DFT results

Formula  Space group  Theory  Lowest plasmon energy for the electric field along the most conductive direction or averaged over directions [eV]
Li3Y4MgSn4Bi4  Amm2  r²SCAN+rVV10, for the best-conducting or the mean polarisation  14.08